Computed values

Zn2SSe [I-42d] was studied in PET-OMat-S (machine-learned potential), where its cell volume V (16 atoms) equals 349.6 Å³ and its volume per atom equals 21.85 Å³.